Computed values

[r2SCAN] NbS in P-6m2, (10-10) surface (remark: on the Nb side of (10−10), next to Nb): energy barrier for CH4 dissociation from the molecularly adsorbed state (r²SCAN) = 0.46 eV, r2SCAN final-state (FS) energy of CH4 split into neighbouring adsorbates = -0.79 eV, r2SCAN transition-state energy for CH4 dissociation = 0.31 eV